When tetragonal intermetallic MnPd₂Pt (P4/mmm) is calculated with LDA, the volume of the unit cell (Z = 1) is 55.55 Å³.

When rhombohedral YInTe₂ (yttrium indium telluride) (R3̄m) is calculated with rev-vdW-DF2, the volume of the unit cell (hexagonal axes) is 400.7 Å³, the number of atoms in the cell is 12 and the volume per atom is 33.39 Å³.

We ran PET-OMat-S (machine-learned potential) on orthorhombic InGaAl₃P₅ (indium gallium aluminum phosphide) (Imm2) and found that its volume of the unit cell (20 atoms) is 437.7 Å³ and its volume per atom is 21.88 Å³.

When tetragonal intermetallic NbW₂Ir₃ (P4/mmm) is calculated with r²SCAN, the volume of the unit cell (Z = 1) is 91.25 Å³.

We ran r²SCAN on tetragonal intermetallic Ru₂IrGa₃ (P4/mmm) and found that its volume of the unit cell (Z = 1) is 81.36 Å³.

We ran LDA on cubic Mg₆Bi₂N (magnesium bismuth nitride) (Fm3̄m) and found that its volume of the unit cell is 717.7 Å³ and its number of atoms in the cell is 36.

We ran r²SCAN on hexagonal intermetallic Sc₂Hf₃Fe (P6₃/mmc) and found that its volume of the unit cell is 250.5 Å³ and its number of atoms in the cell is 12.

We ran r²SCAN on VMoN2 (P-3m1) and found that its volume of the unit cell (Z = 1) is 37.09 Å³ and its volume per atom is 9.272 Å³.

We ran GFN1-xTB (tight binding) on monoclinic RuPtNi₆Si₈ (ruthenium platinum nickel silicide) (Pm) (remark: doubtful: it relaxed to a cell whose proportions differ from the given one's by over 8%) and found that its volume of the unit cell (16 atoms) is 229.4 Å³.

We ran r²SCAN+rVV10 on Y3Bi2Te (P-3m1) and found that its volume of the unit cell (6 atoms) is 182.6 Å³ and its volume per atom is 30.44 Å³.

We ran r²SCAN on orthorhombic CsLuTi₂O₆ (cesium lutetium titanium oxide) (Amm2) and found that its volume of the unit cell is 256.0 Å³, its number of atoms in the cell is 20 and its volume per atom is 12.80 Å³.

When orthorhombic YLiSiSe₄ (Pnma) is calculated with r²SCAN+rVV10, the volume of the unit cell (28 atoms) is 700.3 Å³.

We ran r²SCAN+rVV10 on rhombohedral Bi₂In₁₁Se₁₆ (bismuth indium selenide) (R3̄m) and found that its volume of the unit cell (hexagonal axes, 87 atoms) is 2426 Å³.

We ran r²SCAN on orthorhombic GaAl₂As₃ (gallium aluminum arsenide) (Imm2) and found that its volume of the unit cell (Z = 2) is 274.0 Å³ and its volume per atom is 22.84 Å³.

When PbS (F-43m) is calculated with TPSS, the volume of the unit cell is 293.2 Å³ and the number of atoms in the cell is 8.

We ran r²SCAN on Be2Cd2HgS5 (R3m) and found that its volume of the unit cell (hexagonal axes, 30 atoms) is 625.1 Å³ and its volume per atom is 20.84 Å³.